Calculated properties

r2SCAN+rVV10 shifted to the HSE06 gap predicts that tetragonal AgGaI4 in I-4 has a threshold energy for direct absorption of 1 per micrometer of 3.36 eV, a computed optical absorption onset relative to Eg of 0.04 eV, a threshold energy for direct absorption of 10 per micrometer of 3.59 eV, an optical absorption coefficient for vertical transitions at a wavelength of 589 nm of 0.00 per μm and an ideal solar cell efficiency η (thickness L = 0.5 μm, direct absorption) of 1.9 %.

r2SCAN shifted to the HSE06 gap predicts that Ga2Si2O7 in P21/c has a threshold energy for direct absorption of 1 per micrometer of 6.09 eV, a computed optical absorption onset relative to Eg of 0.25 eV, a threshold energy for direct absorption of 10 per micrometer of 7.28 eV, an optical absorption coefficient for vertical transitions at a wavelength of 589 nm of 0.00 per μm and an ideal solar cell efficiency η (thickness L = 0.5 μm, direct absorption) of 0.0 %.

r2SCAN shifted to the HSE06 gap predicts that K4Ac3BiO8 in R-3m has a threshold energy for direct absorption of 1 per micrometer of 4.57 eV, a computed optical absorption onset relative to Eg of 0.14 eV, a threshold energy for direct absorption of 10 per micrometer of 4.57 eV, an optical absorption coefficient for vertical transitions at a wavelength of 589 nm of 0.00 per μm and an ideal solar cell efficiency η (thickness L = 0.5 μm, direct absorption) of 0.0 %.

r2SCAN+rVV10 shifted to the HSE06 gap gives C12H8CuN2O4 in Cc a threshold energy for direct absorption of 1 per micrometer of 4.75 eV, a computed optical absorption onset relative to Eg of 0.75 eV, a threshold energy for direct absorption of 10 per micrometer of 5.92 eV, an optical absorption coefficient for vertical transitions at a wavelength of 589 nm of 0.00 per μm and an ideal solar cell efficiency η (thickness L = 0.5 μm, direct absorption) of 0.0 %.